[r²SCAN] CsKPd [Pnma]: cell volume V (Z = 4) = 470.3 Å³
[HSE06] PbS₂ [Pa-3, No. 205]: cell volume V (Z = 4) = 333.9 Å³
[SevenNet-l3i5+D3(BJ) (machine-learned potential)] Bi₂OS₂ [P4/nmm, No. 129]: unit cell volume = 216.8 Å³, number of formula units Z = 2
[SCAN] Pd₅AuP [P4/mmm, No. 123]: unit cell volume (7 atoms) = 105.7 Å³
[PBEsol] PbGe₃ [P-4m2, No. 115]: cell volume (Z = 1) = 108.1 Å³, volume per atom = 27.03 Å³
[PBEsol] Hg₅SnSe₅Te [Pmm2, No. 25]: cell volume = 374.2 Å³, number of atoms in the cell = 12
[r²SCAN] Fe4Co8InGa3 [Pm-3m]: cell volume V (16 atoms) = 189.2 Å³
[r²SCAN] PbPtS2 [P4bm]: conventional cell volume (8 atoms) = 177.1 Å³
[PET-OMat-S (machine-learned potential)] YSc₂Al [P4mm, No. 99]: volume of the conventional unit cell = 97.02 Å³, number of formula units Z = 1, volume per atom = 24.26 Å³
[r²SCAN] BaAu₁₂ [I4/mmm, No. 139]: volume of the conventional unit cell (Z = 2) = 513.5 Å³
[r2SCAN+D4] ZnInGaTe₄ [I-4, No. 82]: volume of the unit cell (14 atoms) = 446.7 Å³
[r²SCAN] Au₃VSe₄ [P-43m, No. 215]: cell volume = 217.1 Å³, number of formula units Z = 1
[PBEsol] CsRb₃Mg₄Bi₄ [I4mm, No. 107]: unit cell volume = 858.0 Å³, number of formula units Z = 2
[r²SCAN] AgGaS₂ [P3m1, No. 156]: cell volume (4 atoms) = 75.51 Å³, volume per atom = 18.88 Å³
[r2SCAN+rVV10] LiCoMoCl6 [Pnn2]: unit cell volume (Z = 2) = 383.9 Å³
[r²SCAN] LiFe₂ [Fd-3m, No. 227]: volume of the unit cell = 330.5 Å³, number of formula units Z = 8, volume per atom = 13.77 Å³